DFT results

r2SCAN+rVV10 gives orthorhombic BaCa3Pt (Pmn21) a density of states at the Fermi level with spin-orbit coupling of 0.64 per eV per atom.

DFT-r2SCAN gives W7Mo5 (Cmmm) a density of states at the Fermi level with spin-orbit coupling of 0.44 per eV per atom.

DFT-r2SCAN predicts that hexagonal Hf2Ge (P-62m) has a density of states at the Fermi level with spin-orbit coupling of 0.35 per eV per atom.

DFT-r2SCAN predicts that rhombohedral Pt3ZnB (R-3m) has a density of states at the Fermi level with spin-orbit coupling of 0.17 per eV per atom and an E_coh (SOC) of 5.02 eV per atom.

DFT-r2SCAN predicts that tetragonal BaCa2Au2 (I4/mmm) has a density of states at the Fermi level with spin-orbit coupling of 0.59 per eV per atom.

DFT-r2SCAN predicts that orthorhombic URu2Al10 (Cmcm) has a density of states at the Fermi level with spin-orbit coupling of 0.38 per eV per atom.

DFT-r2SCAN predicts that Ta2WMo2Si3 (Ibam) has a density of states at the Fermi level with spin-orbit coupling of 0.42 per eV per atom.

r2SCAN+U predicts that trigonal Sr3MnSb2O9 (P-3m1) has a density of states at the Fermi level with spin-orbit coupling of 0.015 per eV per atom.

DFT-r2SCAN predicts that tetragonal Na4PaO5 (I4/m) has a density of states at the Fermi level with spin-orbit coupling of 0.24 per eV per atom.

DFT-r2SCAN gives monoclinic YHfZr2P4 (P2/m) a density of states at the Fermi level with spin-orbit coupling of 0.40 per eV per atom and an E_coh (SOC) of 5.90 eV per atom.

DFT-r2SCAN predicts that cubic Rb4NaHg3F12 (Im-3m) has a density of states at the Fermi level with spin-orbit coupling of 0.29 per eV per atom.

DFT-r2SCAN gives monoclinic Li2CuUS4 (P2/m) a density of states at the Fermi level with spin-orbit coupling of 0.33 per eV per atom.